## (101) stannite-type Cu2HgSiTe4 surface, terminated by half a layer of Hg over Te, from the bulk band edges
r2SCAN+rVV10 results
surface electron affinity: 4.26 eV

## ZnIn3AsTe4 (P1), on the lattice of ZnIn3AsSe4
r²SCAN results
static permittivity: 12.5

## VO2(M)
r2SCAN+U with the gap of HSE06, with independent particles results
film's extinction coefficient k at 248 nm: 1.61
film's refractive index n at 248 nm: 3.13

## NbW5 (P-3m1)
r²SCAN results
phonon-limited resistivity at 300 K: 4.3 μΩ cm

## (100) FeCoGa surface (I4mm), 7.1 Å film
r²SCAN results
density of states within about 0.2 eV of the Fermi level: 0.493 states/eV per atom
spin polarisation near the Fermi level: -43.92 %
largest spin moment on one atom: 3.060 μB

## Na2Sn2W3O12 (I2_13)
r²SCAN results
energy of formation: -2.09 eV/atom

## tetragonal BaWO4
rev-vdW-DF2 results
energy of formation: -2.81 eV/atom
experimental value: formation enthalpy -402 kcal/mol (298 K)

## O3-NaScO2 (R-3m)
r2SCAN shifted to the HSE06 gap results
onset of direct absorption at 1 per μm: 6.54 eV
computed onset above band gap: 0.71 eV
onset of direct absorption at 10 per μm: 6.56 eV
direct absorption at 589 nm: 0.00 per μm
efficiency of an ideal solar cell 0.5 μm thick by direct absorption: 0.0 %

## KZrVF7 (Pnna)
r2SCAN+U results
mean spins with what they induce (V): 3 μB

## YTi2Rh3 (P4/mmm), on the lattice of YHf2Rh3
MS-B86bl results
remark: doubtful
density of states within about 0.2 eV of the Fermi level: 0.743 states/eV per atom

## Sr6Cu(CN2)2N3 (P2_1/c)
r²SCAN results
hole mass (along a): 3.8 m_e
hole mass (along b): 28 m_e

## Ti2PtCu (P4/mmm)
r²SCAN results
states at Fermi level with spin-orbit coupling: 0.82 per eV per atom
cohesive energy with spin-orbit coupling: 5.13 eV/atom

## K2Na2CeO4 (C2/m), at 300 K
r²SCAN results
frequency below which heat is carried (50%): 50 cm-1
frequency below which heat is carried (90%): 170 cm-1

## Pd9Ag2Sn (P4/mmm)
r²SCAN results
interband ε2 (3 eV): 9.5
interband ε2 (5 eV): 5.3

## (001) Cs2HgBr surface (Cmcm), 10.3 Å film
HSE12s results
remark: doubtful: it includes the strain energy of another functional's geometry
surface energy: 0.14 J/m2

## Zr1.25Sc3.75Sn3 (P6_3/mcm), random alloy
r²SCAN results
mixing energy: 13.3 meV/atom
interaction parameter: 0.114 eV per shared site
density: 5.72 g/cm³
volume above Vegard's law: -0.3 %

## Cs2NaPuF6 (Fm-3m)
r2SCAN+U results
energy above hull: 8 meV/atom
density: 5.54 g/cm³

## barium monoferrite (BaFe2S4) (I4/m)
r²SCAN results
bulk modulus: 31 GPa

## Cu3TaTe3S (R3m), gap: own, wavelength: 589, thickness: 500
r2SCAN with independent particles and HSEsol's gap, at long wavelengths results
long-wave refractive index by independent particles: 2.875
long-wave birefringence by independent particles: 0.124

## PdSe6Br2 (P-1)
r2SCAN and r2SCAN+rVV10 results
static permittivity: 9.8

## CaYMgSi2 (Pnma)
r²SCAN results
phonon-limited resistivity at 300 K: 45.9 μΩ cm

## P-6m2 WC(10-11) on P63/mcm Zr5Si3(10-10)
r2SCAN+rVV10 results
work of separation: 4.09 J/m²
shortest distance across: 2.43 Å
contact potential: 0.614 eV

## GdYbRh2B2N2 (P4mm)
r²SCAN results
states at Fermi level with spin-orbit coupling: 0.81 per eV per atom

## La3YNi4 (Pmm2)
r²SCAN results
unscreened plasma energy of free electrons: 3.67 eV
least unscreened plasma energy over polarisations: 2.48 eV
lowest plasmon: 11.93 eV
plasmonic quality −ε1/ε2 at 633 nm: 0.01
sunlight absorbed by an opaque piece: 40 %
daylight through a 10 nm film: 22 %

## TaSb3S8 (R-3m)
r2SCAN+rVV10 results
field gradient Vzz (Ta): 5.90 ×10²¹ V/m²
field gradient's asymmetry (Ta): 0.00
quadrupole coupling size (Ta): 452 MHz
highest NQR line (Ta): 96.9 MHz
field gradient Vzz (Sb): -3.25 ×10²¹ V/m²
field gradient's asymmetry (Sb): 0.48

## A-type Sc2O3
HSE results
computed least direct gap: 5.64 eV
experimental value: Sc2O3 (Ia-3): band gap 6.0 eV (approximate)

## Rh3Ni (Pm-3m), (111) surface, 10.7 Å film
v2-sregTM results
remark: doubtful
work function: 5.13 eV

## (100) Nb5Ni surface (Cmmm), 9.1 Å film
r2SCAN+rVV10 results
surface energy: 2.51 J/m2

## YScSbTe (R3m)
r2SCAN+rVV10 results
mean Bader basin volume (Y): 18.4 Å³
mean Bader basin volume (Sc): 12.2 Å³
mean Bader basin volume (Sb): 39.2 Å³
mean Bader basin volume (Te): 39.9 Å³

## Ga3Al5 (Cmmm)
r²SCAN results
shear modulus: 16.0 GPa
Young's modulus: 45.1 GPa
Poisson ratio: 0.40
density: 4.37 g/cm³
hydrostatic bulk modulus: 78.2 GPa
universal anisotropy index: 0.80

## CaB12Cl12 (C2/c)
r2SCAN+rVV10 results
energy above hull: 0.0 meV/atom
cohesive energy: 4.79 eV/atom
density: 2.00 g/cm³

## BaRuI6 (P-1)
r²SCAN results
density: 4.95 g/cm³
energy above competing phases: 47 meV/atom
cohesive energy: 2.80 eV/atom